Computed values

InGa₂B₂Bi₅ (R3m, rhombohedral) by r2SCAN+SOC → unit cell volume (hexagonal axes) 867.5 Å³, number of formula units Z 3
Hf₂Cd (I4/mmm, tetragonal) by MACE-MPA-0 (machine-learned potential) → volume of the unit cell (Z = 2) 132.8 Å³
Ba2MgCdZn2Se6 (C2/m) by PET-MAD-S 1.6 (machine-learned potential) → cell volume 617.3 Å³, number of atoms in the cell 24, volume per atom 25.72 Å³
matlockite-type BiOCl by CHGNet 0.3.0+D3(BJ) (machine-learned potential) → volume of the conventional unit cell 110.5 Å³, number of atoms in the cell 6
Ni2AgSn (Fm-3m) by PBE → conventional cell volume (Z = 4) 237.4 Å³
Tl2TeBr6 (P4/mnc) by MS2 → cell volume V 606.4 Å³, number of atoms in the cell 18
InGa₂Sn (Fm3̄m, cubic) by LDA → cell volume 347.9 Å³, number of formula units Z 4
Cu3Au-type Ni₃Pt by LDA → unit cell volume 45.17 Å³, number of formula units Z 1
Sc5Te4 (I4/m) by r2SCAN+rVV10 → unit cell volume 480.4 Å³, number of formula units Z 2
Ba₄CdZnP₄ (Cm, monoclinic) by r2SCAN+rVV10 → unit-cell volume 596.2 Å³, number of formula units Z 2, volume per atom 29.81 Å³
Ti₃NbSi₂ (Cmcm, orthorhombic) by PBEsol → cell volume V 367.0 Å³, number of atoms in the cell 24, volume per atom 15.29 Å³
CrMo3C2N2 (P3m1) by SevenNet-l3i5 (machine-learned potential) → unit cell volume (Z = 1) 79.85 Å³
La2NSeF (C2/m) by r2SCAN → unit cell volume 442.4 Å³, number of formula units Z 4
Bi₃O₄Cl (P4/mmm, tetragonal) by HSE06 → unit cell volume (Z = 1) 139.7 Å³, volume per atom 17.46 Å³
NiRhAl₂ (Fm3̄m, cubic) by PBEsol → unit cell volume (16 atoms) 201.1 Å³
HgMnS2 (P-4m2) by r2SCAN → unit-cell volume 94.20 Å³, number of atoms in the cell 4
GdIr₂B₂ (Fddd, orthorhombic) by r2SCAN → volume of the unit cell 587.6 Å³, number of formula units Z 8
NiTeO3 (Pnma) by r2SCAN+U → volume of the conventional unit cell 234.8 Å³, number of atoms in the cell 20, volume per atom 11.74 Å³
Ni₃Ga₄ (P4/mmm, tetragonal) by r2SCAN → cell volume V (Z = 1) 91.98 Å³
LiYS2 (P4/mmm) by HSE06 → unit cell volume 80.60 Å³, number of formula units Z 1
Al₅GaWO₁₂ (P1, triclinic) by PBE → unit cell volume 180.5 Å³, number of atoms in the cell 19
double perovskite Ca₂AlNbO₆ by HSEsol → volume of the unit cell (Z = 2) 215.6 Å³
In₃AlN₄ (Pm, monoclinic) by PET-OMAD-S (machine-learned potential) → unit-cell volume 112.9 Å³, number of formula units Z 1, volume per atom 14.12 Å³
Ba₂HfTiRh₂As₄ (C222, orthorhombic) by HISS+SOC → cell volume (20 atoms) 451.5 Å³